Calculations on a (001) slab of Sc₄SiS₂ (No. 63) (terminated by half a layer of ScSi, with Sc beneath) with r²SCAN yield an outer atoms move out from slab middle (Si) of -0.45 Å and an outer atoms move out from slab middle (Sc) of -0.03 Å.